First-principles data

Crystal	Symmetry	Method	Result
Zn2Ga2O5	R3m, #160	HSE06 hybrid DFT	conventional cell volume (hexagonal axes) 294.8 Å³; number of formula units Z 3
EuGe2 (europium digermanide)	I4/mmm, #139	r2SCAN meta-GGA	conventional cell volume (Z = 2) 156.6 Å³
CsPt2S3	R-3m	PET-OMat-S+D3(BJ) (machine-learned potential)	conventional cell volume (hexagonal axes, Z = 6) 904.3 Å³
ordered LiTa0.5Nb0.5O3	P4/mmm, #123	r2SCAN meta-GGA	conventional cell volume 121.5 Å³; number of atoms in the cell 10; volume per atom 12.15 Å³
Ag2CdSnTe4	I-4, #82	r2SCAN meta-GGA	conventional cell volume 543.8 Å³; number of formula units Z 2
HfMoN2	P-6m2, #187	GGA-PBEsol	conventional cell volume 42.82 Å³; number of atoms in the cell 4; volume per atom 10.71 Å³
RbDyZnTe3	Cmcm, #63	GGA-PBE	conventional cell volume (Z = 4) 859.4 Å³
orthorhombic palladium diselenide	-	optB88-vdW	conventional cell volume 266.5 Å³; number of atoms in the cell 12
Sc6MoAs2	P-62m	r²SCAN+SOC	conventional cell volume (9 atoms) 185.9 Å³; volume per atom 20.65 Å³
C14H32N6	P-1, #2	r²SCAN+rVV10	conventional cell volume (Z = 1) 376.5 Å³
Ca2Au3Si	R-3m	DFT-LDA	conventional cell volume (hexagonal axes) 345.4 Å³; number of atoms in the cell 18
Fe2Mo3O12	Pm	PBE+U	conventional cell volume (Z = 1) 363.5 Å³
LaMnHfO5	P4/nmm, #129	r²SCAN+U	conventional cell volume (Z = 2) 244.2 Å³; volume per atom 15.26 Å³
LiCu2As2	I4/mmm	r2SCAN meta-GGA	conventional cell volume 164.8 Å³; number of atoms in the cell 10
In2AlN3	P-3m1, #164	PET-OMat-S (machine-learned potential)	conventional cell volume 68.95 Å³; number of formula units Z 1; volume per atom 11.49 Å³
LiCuSc2Se4	I-42m, #121	GGA-PBEsol	conventional cell volume (16 atoms) 392.9 Å³
CsRb2ReO4	I-4, #82	HSE06 hybrid DFT	conventional cell volume 363.0 Å³; number of atoms in the cell 16
GeSe2O6	P21/c, #14	r²SCAN+D3(BJ)	conventional cell volume 249.0 Å³; number of formula units Z 2; volume per atom 13.83 Å³
BeCd3Se2Te2	Cmm2	PET-OMAD-S (machine-learned potential)	conventional cell volume 443.8 Å³; number of formula units Z 2
Mn7NiSn	P3m1, #156	r2SCAN meta-GGA	conventional cell volume 134.0 Å³; number of formula units Z 1
Sr2MgNbO6	Fm-3m, #225	r2SCAN meta-GGA	conventional cell volume (40 atoms) 512.8 Å³
MgMo2O7 (magnesium dimolybdate)	C2/c, #15	r2SCAN meta-GGA	conventional cell volume (Z = 4) 827.6 Å³; volume per atom 20.69 Å³
Fe (iron)	Fm-3m, #225	PET-OMat-S (machine-learned potential)	conventional cell volume (4 atoms) 41.31 Å³
SbTe3	R3m, #160	GGA-PBEsol	conventional cell volume (hexagonal axes, 12 atoms) 362.0 Å³
S	Cmcm	BEEF-vdW	conventional cell volume (8 atoms) 228.7 Å³; volume per atom 28.59 Å³
ordered ZnTe0.5Se0.5	P3m1, #156	PBE+D3	conventional cell volume 103.5 Å³; number of atoms in the cell 4; volume per atom 25.87 Å³
InBiSb2O8	I-4, #82	CHGNet 0.3.0+D3(BJ) (machine-learned potential)	conventional cell volume (Z = 2) 302.3 Å³; volume per atom 12.59 Å³
SrNbO3	I4/mcm	OFR2	conventional cell volume 259.2 Å³; number of atoms in the cell 20; volume per atom 12.96 Å³
CuGaSTe	R3m	GGA-PBEsol	conventional cell volume (hexagonal axes, 12 atoms) 267.3 Å³; volume per atom 22.27 Å³
ordered PbGe0.5Si0.5O4	I-4, #82	SevenNet-l3i5 (machine-learned potential)	conventional cell volume 277.7 Å³; number of atoms in the cell 24
NiNb2O6	Pbcn	r²SCANh	conventional cell volume (36 atoms) 398.9 Å³
rock salt vanadium nitride	Fm-3m, #225	DFT-LDA	conventional cell volume (Z = 4) 66.14 Å³